formula; symmetry; theory; result
Pb3MoO6; C2/c; HSE06 hybrid DFT; "volume of the unit cell 1471 Å³; number of formula units Z 8; volume per atom 18.39 Å³"
tetragonal platinum(II) sulfide; -; r2SCAN meta-GGA; "unit cell volume 74.71 Å³; number of atoms in the cell 4"
LiNiO2; Fd-3m; DFT (PBE); cell volume V (64 atoms) 548.5 Å³
Ag₃Cs₂Br₇; Pm; r²SCAN+rVV10; cell volume V (Z = 1) 389.2 Å³